1. NbAlSr4O8 [P21/c, No. 14], Li on the Sr site, 4e site at (0.21, 0.22, 0.55), most favorable growth conditions for the defect: r2SCAN with HSE06 band edges (remark: further charges may be stable) ΔE_f(q = +1) with the Fermi energy at the VBM 2.21 eV, ΔE_f(q = 0) with the Fermi energy at the VBM 1.71 eV, ΔE_f(q = -1) with the Fermi energy at the VBM 2.99 eV
2. Mo3Y2O12 [Pba2, No. 32], interstitial H, optimal growth conditions for forming the defect: r2SCAN with HSE06 band edges ΔE_f(q = +1) with the Fermi energy at the VBM -2.40 eV, ΔE_f(q = 0) with the Fermi energy at the VBM 1.74 eV, ΔE_f(q = -1) with the Fermi energy at the VBM 6.17 eV
3. SnSrSi3O9 [P-6c2, No. 188], O vacancy, 6k site at (0.42, 0.29, 0.25), growth conditions most favorable to the defect: r2SCAN with HSE06 band edges (remark: further charges may be stable) ΔE_f(q = +2) with the Fermi energy at the VBM -2.23 eV, ΔE_f(q = +1) with the Fermi energy at the VBM 0.66 eV, ΔE_f(q = 0) with the Fermi energy at the VBM 2.84 eV
4. CaSr4O5 [I4/m, No. 87], Sr vacancy, optimal growth conditions for forming the defect: r2SCAN with HSE06 band edges ΔE_f(q = +2) with the Fermi energy at the VBM 3.19 eV, ΔE_f(q = -1) with the Fermi energy at the VBM 4.04 eV, ΔE_f(q = -2) with the Fermi energy at the VBM 5.33 eV
5. Sr3SbBO3 [P63/mmc, No. 194], N on the O site, optimal growth conditions for forming the defect: r2SCAN with HSE06 band edges (remark: further charges may be stable) ΔE_f(q = 0) with the Fermi energy at the VBM 1.21 eV, ΔE_f(q = -1) with the Fermi energy at the VBM 2.14 eV
6. Mo2SeS3 [P3m1, No. 156], Se-on-Mo antisite defect, 1b site at fractional coordinates 1/3, 2/3, 0.49, optimal growth conditions for forming this defect: r2SCAN+rVV10 with HSE06 band edges ΔE_f(q = +2) with the Fermi energy at the VBM 4.39 eV, ΔE_f(q = +1) with the Fermi energy at the VBM 3.77 eV, ΔE_f(q = 0) with the Fermi energy at the VBM 3.88 eV, ΔE_f(q = -1) with the Fermi energy at the VBM 4.65 eV, ΔE_f(q = -2) with the Fermi energy at the VBM 5.95 eV
7. HfCu2Se3 [C2/m, No. 12], N on the Se site, 4i site, fractional coordinates 0.08, 0, 0.83, growth regime where this defect forms most readily: r2SCAN with HSE06 band edges ΔE_f(q = 0) with the Fermi energy at the VBM 2.16 eV, ΔE_f(q = -1) with the Fermi energy at the VBM 2.20 eV
8. RhGeTe3 [R-3, No. 148], F on the Te site, optimal growth conditions for forming the defect: r2SCAN+rVV10 with HSE06 band edges (remark: further charges may be stable) ΔE_f(q = +1) with the Fermi energy at the VBM 1.75 eV, ΔE_f(q = 0) with the Fermi energy at the VBM 2.08 eV, ΔE_f(q = -1) with the Fermi energy at the VBM 2.37 eV
9. ZrOS [P213, No. 198], Er on the Zr site, optimal growth conditions for forming the defect: r2SCAN with HSE06 band edges (remark: further charges may be stable) ΔE_f(q = 0) with the Fermi energy at the VBM 1.84 eV, ΔE_f(q = -1) with the Fermi energy at the VBM 2.07 eV
10. CdZn3Se4 [P-43m], Li on Cd's site, in the growth that favours it most: r2SCAN with HSE06 band edges (remark: further charges may be stable) ΔE_f(q = +1) with the Fermi energy at the VBM 1.05 eV, ΔE_f(q = 0) with the Fermi energy at the VBM 0.94 eV, ΔE_f(q = -1) with the Fermi energy at the VBM 1.10 eV
11. TiHfO4 [I41/a, No. 88], Ti self-interstitial, optimal growth conditions for forming the defect: r2SCAN with HSE06 band edges (remark: further charges may be stable) ΔE_f(q = +4) with the Fermi energy at the VBM -11.30 eV, ΔE_f(q = +3) with the Fermi energy at the VBM -8.12 eV, ΔE_f(q = +2) with the Fermi energy at the VBM -4.72 eV, ΔE_f(q = 0) with the Fermi energy at the VBM 3.23 eV
12. HgCu2SiTeS3 [Cm, No. 8], Mg on the Cu site, optimal growth conditions for forming the defect: r2SCAN with HSE06 band edges ΔE_f(q = +1) with the Fermi energy at the VBM -0.03 eV, ΔE_f(q = 0) with the Fermi energy at the VBM 1.17 eV, ΔE_f(q = -1) with the Fermi energy at the VBM 2.53 eV
13. Mg2V2O7 [P-1], interstitial V, in the growth that favours it most: r2SCAN with HSE06 band edges (remark: further charges may be stable) ΔE_f(q = +5) with the Fermi energy at the VBM -8.33 eV, ΔE_f(q = +3) with the Fermi energy at the VBM -5.58 eV, ΔE_f(q = +2) with the Fermi energy at the VBM -3.46 eV, ΔE_f(q = 0) with the Fermi energy at the VBM 2.82 eV
14. La4Si2O7Se3 [I41/amd, No. 141], Zr on the La site, Wyckoff position 16h (0, 0.01, 0.33), at the chemical potential limit most favourable to the defect: r2SCAN with HSE06 band edges ΔE_f(q = 0) with the Fermi energy at the VBM 2.27 eV, ΔE_f(q = -1) with the Fermi energy at the VBM 4.86 eV, ΔE_f(q = -2) with the Fermi energy at the VBM 7.95 eV, ΔE_f(q = -3) with the Fermi energy at the VBM 11.56 eV
15. InP, Mg on the In site, optimal growth conditions for forming the defect: r2SCAN+rVV10 with HSE06 band edges ΔE_f(q = 0) with the Fermi energy at the VBM 1.18 eV, ΔE_f(q = -1) with the Fermi energy at the VBM 1.23 eV
16. ZnCd2O3 [Imm2, No. 44], Dy on the Cd site, optimal growth conditions for forming the defect: r2SCAN with HSE06 band edges (remark: further charges may be stable; Its formation energy is below zero at every Fermi level, so either the crystal takes up this defect in bulk, or a competing phase that would limit it isn't listed) ΔE_f(q = +1) with the Fermi energy at the VBM -1.59 eV, ΔE_f(q = 0) with the Fermi energy at the VBM -0.34 eV
17. hexagonal Ga2S3 [P61, No. 169], P on the S site, 6a site at x = 0.0, y = 0.35, z = 0.87, growth conditions giving the lowest defect formation energy: r2SCAN with HSE06 band edges ΔE_f(q = +1) with the Fermi energy at the VBM 1.13 eV, ΔE_f(q = 0) with the Fermi energy at the VBM 1.33 eV, ΔE_f(q = -1) with the Fermi energy at the VBM 2.18 eV
18. Ga2ZnS4 [P-42m, No. 111], Ga-on-Zn antisite defect, optimal growth conditions for forming the defect: r2SCAN with HSE06 band edges (remark: further charges may be stable) ΔE_f(q = +1) with the Fermi energy at the VBM -1.84 eV, ΔE_f(q = -1) with the Fermi energy at the VBM 4.42 eV
19. BeZn2O3 [Imm2, No. 44], Be vacancy, optimal growth conditions for forming the defect: r2SCAN with HSE06 band edges ΔE_f(q = -1) with the Fermi energy at the VBM 4.94 eV, ΔE_f(q = -2) with the Fermi energy at the VBM 6.79 eV
20. BaGa(BO3)F2 [P63/m], Cl on O's site, in the growth that favours it most: r2SCAN with HSE06 band edges ΔE_f(q = 0) with the Fermi energy at the VBM 5.31 eV, ΔE_f(q = -1) with the Fermi energy at the VBM 10.48 eV
21. BiGaPt2Zr2 [I-42d, No. 122], Sb on the Bi site, optimal growth conditions for forming the defect: r2SCAN with HSE06 band edges ΔE_f(q = 0) with the Fermi energy at the VBM -0.03 eV
22. Ga2SbSe4 [P4/nnc], N on Se's site, in the growth that favours it most: r2SCAN+rVV10 with HSE06 band edges ΔE_f(q = -1) with the Fermi energy at the VBM 3.11 eV
23. M-type LuTaO4 [C2/c], Ti on Ta's site, in the growth that favours it most: r2SCAN with HSE06 band edges ΔE_f(q = +1) with the Fermi energy at the VBM 0.96 eV, ΔE_f(q = 0) with the Fermi energy at the VBM 1.55 eV, ΔE_f(q = -1) with the Fermi energy at the VBM 2.58 eV, ΔE_f(q = -2) with the Fermi energy at the VBM 7.77 eV
24. Ag2SnGeS4 [Pmn21], In on Sn's site, in the growth that favours it most: r2SCAN with HSE06 band edges ΔE_f(q = +1) with the Fermi energy at the VBM 0.33 eV, ΔE_f(q = 0) with the Fermi energy at the VBM 1.06 eV, ΔE_f(q = -1) with the Fermi energy at the VBM 2.00 eV